DFT results

Tl2PaTe3 (C2/m) by r²SCAN+rVV10 => Pa–Te nearest-neighbor distance 3.08 Å, Tl–Te nearest-neighbor distance 3.32 Å